Simulation summary

1. Bi6FeNb3O18 (space group P1): r²SCAN+U bulk over shear modulus 1.48, longitudinal sound speed 4.12 km/s, transverse sound speed 2.46 km/s, mean sound speed 2.72 km/s, Debye temperature 339 K, minimum lattice thermal conductivity 0.88 W/(m K)
2. hexagonal ZrScSe3 (space group P-6c2): r2SCAN (remark: metallic, and in good metals electrons carry most of the heat) bulk over shear modulus 1.29, longitudinal sound speed 4.31 km/s, transverse sound speed 2.66 km/s, mean sound speed 2.94 km/s, Debye temperature 301 K, minimum lattice thermal conductivity 0.64 W/(m K)
3. rhombohedral GaScZnO4 (space group R3m): r2SCAN bulk over shear modulus 2.69, longitudinal sound speed 7.35 km/s, transverse sound speed 3.66 km/s, mean sound speed 4.11 km/s, Debye temperature 546 K, minimum lattice thermal conductivity 1.6 W/(m K)
4. cubic IrCoHfSc (space group F-43m): r2SCAN (remark: metallic, and in good metals electrons carry most of the heat) bulk over shear modulus 2.04, longitudinal sound speed 4.79 km/s, transverse sound speed 2.61 km/s, mean sound speed 2.91 km/s, Debye temperature 341 K, minimum lattice thermal conductivity 0.86 W/(m K)
5. La2Rh2Al3 (space group C2/m): r2SCAN (remark: metallic, and in good metals electrons carry most of the heat) bulk over shear modulus 2.51, longitudinal sound speed 4.65 km/s, transverse sound speed 2.37 km/s, mean sound speed 2.66 km/s, Debye temperature 287 K, minimum lattice thermal conductivity 0.69 W/(m K)
6. tetragonal Ni9Cr2Ti (space group P4/mmm): r2SCAN (remark: metallic, and in good metals electrons carry most of the heat) bulk over shear modulus 2.06, longitudinal sound speed 6.25 km/s, transverse sound speed 3.40 km/s, mean sound speed 3.79 km/s, Debye temperature 505 K, minimum lattice thermal conductivity 1.5 W/(m K)
7. orthorhombic Sn2InPd2RhY3 (space group Amm2): r2SCAN (remark: metallic, and in good metals electrons carry most of the heat) bulk over shear modulus 2.51, longitudinal sound speed 4.45 km/s, transverse sound speed 2.27 km/s, mean sound speed 2.54 km/s, Debye temperature 273 K, minimum lattice thermal conductivity 0.65 W/(m K)
8. monoclinic CrPt2S6 (space group C2/m): r²SCAN+rVV10 (remark: metallic, and in good metals electrons carry most of the heat) bulk over shear modulus 3.05, longitudinal sound speed 3.53 km/s, transverse sound speed 1.69 km/s, mean sound speed 1.90 km/s, Debye temperature 212 K, minimum lattice thermal conductivity 0.54 W/(m K)
9. orthorhombic platinum silicide (space group Pnma): r2SCAN (remark: metallic, and in good metals electrons carry most of the heat) bulk over shear modulus 2.47, longitudinal sound speed 4.86 km/s, transverse sound speed 2.49 km/s, mean sound speed 2.79 km/s, Debye temperature 337 K, minimum lattice thermal conductivity 0.90 W/(m K)
10. trigonal RuPtBaO6 (space group P312): r2SCAN (remark: metallic, and in good metals electrons carry most of the heat) bulk over shear modulus 2.98, longitudinal sound speed 4.67 km/s, transverse sound speed 2.25 km/s, mean sound speed 2.53 km/s, Debye temperature 304 K, minimum lattice thermal conductivity 0.84 W/(m K)
11. rhombohedral PtPd6Si (space group R-3): r2SCAN (remark: metallic, and in good metals electrons carry most of the heat) bulk over shear modulus 5.19, longitudinal sound speed 4.28 km/s, transverse sound speed 1.68 km/s, mean sound speed 1.90 km/s, Debye temperature 228 K, minimum lattice thermal conductivity 0.69 W/(m K)
12. TiCuGaSi (space group P4/nmm): r2SCAN (remark: metallic, and in good metals electrons carry most of the heat) bulk over shear modulus 1.55, longitudinal sound speed 6.24 km/s, transverse sound speed 3.68 km/s, mean sound speed 4.08 km/s, Debye temperature 502 K, minimum lattice thermal conductivity 1.3 W/(m K)
13. orthorhombic OsNd3O7 (space group Cmcm): r2SCAN bulk over shear modulus 1.87, longitudinal sound speed 5.52 km/s, transverse sound speed 3.08 km/s, mean sound speed 3.43 km/s, Debye temperature 424 K, minimum lattice thermal conductivity 1.1 W/(m K)
14. rhombohedral Ti3NiCu2S8 (space group R-3m): r2SCAN bulk over shear modulus 2.51, longitudinal sound speed 6.11 km/s, transverse sound speed 3.12 km/s, mean sound speed 3.49 km/s, Debye temperature 400 K, minimum lattice thermal conductivity 1.0 W/(m K)
15. Nb5Cr4Ru (space group P4/mmm): r2SCAN (remark: metallic, and in good metals electrons carry most of the heat) bulk over shear modulus 3.09, longitudinal sound speed 5.78 km/s, transverse sound speed 2.75 km/s, mean sound speed 3.09 km/s, Debye temperature 373 K, minimum lattice thermal conductivity 1.0 W/(m K)
16. orthorhombic AlZnIr2Y2 (space group Ibam): r2SCAN (remark: metallic, and in good metals electrons carry most of the heat) bulk over shear modulus 3.28, longitudinal sound speed 4.22 km/s, transverse sound speed 1.97 km/s, mean sound speed 2.21 km/s, Debye temperature 246 K, minimum lattice thermal conductivity 0.63 W/(m K)